Computed values

Mg1 N2 Ti1 (P2/c, monoclinic) by PBE => net spin moment 0.00 μB/atom
K3YIr2O9 (P-6m2) by r²SCAN => net spin moment 0.00 μB/atom
La2 O6 Tc1 V1 (R$\bar{3}$, rhombohedral) by r2SCAN+U => net spin moment 0.00 μB/atom
Tl2AuAsSe4 (I-42m) by r2SCAN+rVV10 => net spin moment 0.00 μB/atom
Ca1 Cd1 O2 (R$\bar{3}$m, rhombohedral) by r²SCAN => net spin moment 0.00 μB/atom
Au1 Ba6 In1 N2 (P$\bar{6}$m2, hexagonal) by r²SCAN => net spin moment 0.00 μB/atom
Pb1 Rh3 (Pm$\bar{3}$m, cubic) by r²SCAN => net spin moment 0.00 μB/atom
TiTaTc (I4mm) by r²SCAN => net spin moment 0.00 μB/atom
Al1 K1 O5 W1 (Cc, monoclinic) by r²SCAN => net spin moment 0.00 μB/atom
BaGeO$_{3}$ (barium metagermanate) (P$\bar{1}$, triclinic) by r2SCAN+rVV10 => net spin moment 0.00 μB/atom
NiCu3 (Pm-3m), on the lattice of PtCu3 by vdW-DF-cx => net spin moment 0.00 μB/atom
SbCl$_{3}$F$_{2}$ (antimony trichloride difluoride) (I$\bar{4}$, tetragonal) by r2SCAN+D4 => net spin moment 0.00 μB/atom